DFT results

crystal, space group, theory, result
AgHf2S4, Fd-3m, r2SCAN, energy above hull 98 meV/atom; cohesive energy 5.36 eV/atom; states at Fermi level 0.46 per eV per atom; unenhanced Sommerfeld coefficient 7.56 mJ/(mol K²); density 6.54 g/cm³; formation energy with spin-orbit coupling -1.444 eV/atom
Y₆AuBr₁₀, P1̄, r2SCAN+rVV10, energy above hull 28 meV/atom; cohesive energy 4.42 eV/atom; states at Fermi level 0.32 per eV per atom; unenhanced Sommerfeld coefficient 12.9 mJ/(mol K²); density 4.90 g/cm³; formation energy with spin-orbit coupling -1.801 eV/atom
BaPdCuSn2, I-4m2, r2SCAN, energy above hull 62 meV/atom; cohesive energy 3.85 eV/atom; states at Fermi level 0.52 per eV per atom; unenhanced Sommerfeld coefficient 6.10 mJ/(mol K²); density 7.34 g/cm³; formation energy with spin-orbit coupling -0.535 eV/atom
Sc₅Hf₃, Pmm2, r2SCAN, energy above hull 19 meV/atom; cohesive energy 4.89 eV/atom; states at Fermi level 0.89 per eV per atom; unenhanced Sommerfeld coefficient 16.72 mJ/(mol K²); density 6.66 g/cm³; formation energy with spin-orbit coupling 0.015 eV/atom
CrRuAs₂, Pmn2₁, r2SCAN, energy above hull 29 meV/atom; cohesive energy 4.23 eV/atom; states at Fermi level 0.37 per eV per atom; unenhanced Sommerfeld coefficient 3.44 mJ/(mol K²); density 8.08 g/cm³
Cs₂Cu₂NbTe₄, C222, r2SCAN+rVV10, energy above hull 63 meV/atom; cohesive energy 3.62 eV/atom; states at Fermi level 0.23 per eV per atom; unenhanced Sommerfeld coefficient 4.86 mJ/(mol K²); density 5.72 g/cm³; formation energy with spin-orbit coupling -0.662 eV/atom
Ti₆InAl₅, Immm, r2SCAN, energy above hull 5 meV/atom; cohesive energy 4.45 eV/atom; states at Fermi level 0.71 per eV per atom; unenhanced Sommerfeld coefficient 20.2 mJ/(mol K²); density 4.49 g/cm³
La₂Cu₅Zn, Cmcm, r2SCAN, energy above hull 48 meV/atom; cohesive energy 3.76 eV/atom; states at Fermi level 0.55 per eV per atom; unenhanced Sommerfeld coefficient 10.32 mJ/(mol K²); density 7.39 g/cm³
Hf₃Ni₄Ge₄, Immm, r2SCAN, energy above hull 17 meV/atom; cohesive energy 5.52 eV/atom; states at Fermi level 0.30 per eV per atom; unenhanced Sommerfeld coefficient 7.9 mJ/(mol K²); density 10.91 g/cm³; formation energy with spin-orbit coupling -0.686 eV/atom
V₅CrFe₄, P4/mmm, r2SCAN, energy above hull 26 meV/atom; cohesive energy 4.62 eV/atom; states at Fermi level 0.58 per eV per atom; unenhanced Sommerfeld coefficient 13.6 mJ/(mol K²); density 6.88 g/cm³
L10 PdPt, -, r2SCAN, energy above hull 8 meV/atom; cohesive energy 4.92 eV/atom; states at Fermi level 1.62 per eV per atom; unenhanced Sommerfeld coefficient 7.64 mJ/(mol K²); density 16.61 g/cm³; formation energy with spin-orbit coupling -0.040 eV/atom
Cu12Al3Si, P4/mmm, r2SCAN, energy above hull 16 meV/atom; cohesive energy 4.04 eV/atom; states at Fermi level 0.28 per eV per atom; unenhanced Sommerfeld coefficient 10.6 mJ/(mol K²); density 7.57 g/cm³
Sc₆C₂PS₃, C2/m, r2SCAN, energy above hull 16 meV/atom; cohesive energy 5.98 eV/atom; states at Fermi level 0.18 per eV per atom; unenhanced Sommerfeld coefficient 5.2 mJ/(mol K²); density 3.58 g/cm³
NbRh₂Cu, P4/mmm, r2SCAN, energy above hull 0.0 meV/atom; cohesive energy 5.72 eV/atom; states at Fermi level 0.22 per eV per atom; unenhanced Sommerfeld coefficient 2.04 mJ/(mol K²); density 10.72 g/cm³
Pt₅Ag₃, C2/m, r2SCAN, energy above hull 54 meV/atom; cohesive energy 4.63 eV/atom; states at Fermi level 0.86 per eV per atom; unenhanced Sommerfeld coefficient 16.16 mJ/(mol K²); density 16.96 g/cm³; formation energy with spin-orbit coupling -0.002 eV/atom
Ag₄Ni₂F₉, C2/c, r2SCAN+U, energy above hull 64 meV/atom; states at Fermi level 0.47 per eV per atom; unenhanced Sommerfeld coefficient 16.8 mJ/(mol K²); density 5.68 g/cm³